Simulation summary

When an amorphous SiO2/HfO2 stack with an oxide layer whose cations are 75% sodium and 25% boron is calculated with r2SCAN (remark: a learned potential made the glass), the thickness gain is 1.65 Å and the per-cation energy referenced to the corresponding crystalline oxide is -1.02 eV.